We ran GGA-PBEsol on Al1 In1 N4 Sc2 [P2/m, #10] and found that its volume of the unit cell (8 atoms) is 86.79 Å³.

When BaSr3Ag4In4 [Pm] is calculated with PET-OMat-S (machine-learned potential), the volume of the unit cell is 350.5 Å³, the number of formula units Z is 1 and the volume per atom is 29.21 Å³.

When Mo1 O4 Pa1 [I4_1md, #109] is calculated with r²SCAN, the volume of the unit cell is 329.5 Å³ and the number of atoms in the cell is 24.

We ran r²SCAN on O5 Pb1 Tl1 V1 [C2/c, #15] and found that its volume of the unit cell (Z = 4) is 480.3 Å³.

When hcp Tb [P63/mmc] is calculated with r²SCAN, the volume of the unit cell (2 atoms) is 65.36 Å³.

When Al2 Co2 Ti1 [R3m, #160] is calculated with EAM (force field) (remark: doubtful: it relaxed to a cell whose proportions differ from the given one's by over 8%), the volume of the unit cell (hexagonal axes, Z = 3) is 218.9 Å³.

We ran DFT-LDA on NiZn13 [C2/m] and found that its volume of the unit cell (Z = 2) is 357.2 Å³ and its volume per atom is 12.76 Å³.

We ran r²SCAN+rVV10 on K3 Sb1 Se3 [P2_13, #198] and found that its volume of the unit cell (28 atoms) is 915.9 Å³ and its volume per atom is 32.71 Å³.

We ran r²SCAN on C1 O1 Ti2 [I4_1/amd, #141] and found that its volume of the unit cell (16 atoms) is 160.2 Å³.

We ran GGA-PBEsol on Ag1 Al1 Au5 [P4/mmm, #123] and found that its volume of the unit cell (7 atoms) is 121.8 Å³.

We ran r²SCAN on Na2S [P42/mnm] and found that its volume of the unit cell is 162.8 Å³, its number of atoms in the cell is 6 and its volume per atom is 27.14 Å³.

We ran SevenNet-l3i5+D3(BJ) (machine-learned potential) on Na2H4InO4F [P4/nmm] and found that its volume of the unit cell (24 atoms) is 297.5 Å³.

When Mn1 Nb1 Pd6 [P4/mmm, #123] is calculated with r²SCAN, the volume of the unit cell is 120.6 Å³ and the number of formula units Z is 1.

When Ag13 Pt2 [P-1, #2] is calculated with r²SCAN, the volume of the unit cell (Z = 1) is 253.8 Å³.

We ran r²SCAN+rVV10 on Bi1 Fr5 H2 [I4/mcm, #140] and found that its volume of the unit cell (32 atoms) is 1410 Å³ and its volume per atom is 44.05 Å³.

When Mn3O4 (manganomanganic oxide) [Pbcm, #57] is calculated with r²SCAN+U, the volume of the unit cell is 285.6 Å³ and the number of atoms in the cell is 28.

We ran PBEsol+D3 on As1 Cl1 Te1 [P3m1, #156] and found that its volume of the unit cell (3 atoms) is 77.81 Å³.

When BiScHfGeSe6 [Pmn21] is calculated with r²SCAN+D4, the volume of the unit cell is 530.6 Å³ and the number of atoms in the cell is 20.

We ran SevenNet-0 (machine-learned potential) on ZrMn6GaSi5 [P-6m2] and found that its volume of the unit cell is 167.1 Å³, its number of formula units Z is 1 and its volume per atom is 12.85 Å³.

We ran GGA-PBEsol on Al1 Cu3 [Pmmm, #47] and found that its volume of the unit cell is 48.13 Å³ and its number of atoms in the cell is 4.

We ran GGA-PBEsol on BaAgBiTe3 [P21/m] and found that its volume of the unit cell (12 atoms) is 399.3 Å³.

When Hg2BeI2Br4 [C222] is calculated with rev-vdW-DF2, the volume of the unit cell is 614.5 Å³, the number of formula units Z is 2 and the volume per atom is 34.14 Å³.

We ran r²SCAN on Au1 Bi1 O2 [P6_3/mmc, #194] and found that its volume of the unit cell is 147.4 Å³, its number of formula units Z is 2 and its volume per atom is 18.42 Å³.

When N3 Sc1 Zr2 [Immm, #71] is calculated with GGA-PBEsol, the volume of the unit cell is 139.0 Å³ and the number of atoms in the cell is 12.

When B4 P3 Sb1 [P-43m, #215] is calculated with GGA-PBEsol, the volume of the unit cell (8 atoms) is 103.8 Å³.

When Al1 Li2 Mo1 O4 [P2/c, #13] is calculated with HSE, the volume of the unit cell (16 atoms) is 134.7 Å³ and the volume per atom is 8.420 Å³.

We ran GFN1-xTB (tight binding) on Si3 Sn1 [Pmn2_1, #31] and found that its volume of the unit cell is 193.3 Å³ and its number of formula units Z is 2.

When Hf1 Pd4 Sb4 Zr2 [Pm, #6] is calculated with r²SCAN, the volume of the unit cell is 230.2 Å³, the number of formula units Z is 1 and the volume per atom is 20.93 Å³.

When CaGa2O4 [Pna21] is calculated with r²SCAN, the volume of the unit cell (Z = 8) is 729.1 Å³.

We ran r²SCAN+SOC on BaZr2As2 [I4/mmm] and found that its volume of the unit cell is 268.1 Å³, its number of formula units Z is 2 and its volume per atom is 26.81 Å³.

We ran HISS on Pd2 Zn1 Zr1 [I4/mmm, #139] and found that its volume of the unit cell (Z = 2) is 128.1 Å³.

We ran PBE+D3 on Ga6 N1 Sb5 [Cm, #8] and found that its volume of the unit cell is 626.5 Å³, its number of atoms in the cell is 24 and its volume per atom is 26.10 Å³.